Calculated properties

Formula	Symmetry	Method	Result
C15H10Br4N2	P-1	r2SCAN+rVV10	ΔE$_{hull}$ 356 meV atom⁻¹; cohesive energy 4.89 eV per atom; volumetric mass density 2.27 g/cm^3
calcium nickel platinum oxide (CaNiPt$_{3}$O$_{8}$)	No. 166	r2SCAN+U	ΔE$_{hull}$ 13 meV atom⁻¹; volumetric mass density 7.54 g/cm^3; formation enthalpy with spin-orbit coupling -1.263 eV per atom